First-principles data

| formula | space group | theory | result |
|---|---|---|---|
| tetrataenite (NiFe) | - | DFT-PBE | cell volume V (Z = 1) 22.62 Å³ |
| TiRuS3 | P2_1/m | r2SCAN+rVV10 | cell volume V (Z = 4) 330.4 Å³; volume per atom 16.52 Å³ |
| AuSbSe3 | C2/m | r2SCAN+rVV10 | cell volume 538.8 Å³; number of atoms in the cell 20 |
| CaSnTe2 | I4_1/amd | r2SCAN+rVV10 | cell volume 515.5 Å³; number of atoms in the cell 16 |
| CsAlO2 | Fd-3m | r2SCAN0 | volume of the unit cell 527.0 Å³; number of atoms in the cell 32 |
| FeB-type TiSi | - | r2SCAN-L | cell volume V 117.9 Å³; number of atoms in the cell 8 |
| FeCoNi14 | Amm2 | DFT-PBEsol | unit cell volume (Z = 2) 333.9 Å³ |
| CuIn4 | P4/nbm | DFT-PBEsol | unit-cell volume (10 atoms) 225.4 Å³ |
| AuIn3As2Se2 | P-4m2 | DFT-PBEsol | unit cell volume (Z = 1) 221.7 Å³ |
| CoCu | P2/m | MEAM (force field) | unit cell volume 69.70 Å³; number of formula units Z 3; volume per atom 11.62 Å³ |
| AgMgNiF6 | C2/c | r2SCAN+U | volume of the conventional unit cell (36 atoms) 442.8 Å³ |
| SrPdAg4 | F-43m | DFT-r2SCAN | volume of the conventional unit cell 482.2 Å³; number of atoms in the cell 24 |
| stannite Cu2HgSnSe4 | I-42m | DFT-r2SCAN | volume of the unit cell (Z = 2) 395.4 Å³; volume per atom 24.71 Å³ |
| Pb3Sn2S3Se2 | I4mm | DFT-r2SCAN | volume of the unit cell (20 atoms) 546.8 Å³; volume per atom 27.34 Å³ |
| CaF2 | Pnma | PET-OMAD-S (machine-learned potential) | unit cell volume 146.3 Å³; number of atoms in the cell 12 |
| V2PtS4Se2 | C2/m | rVV10 | volume of the unit cell (18 atoms) 352.2 Å³ |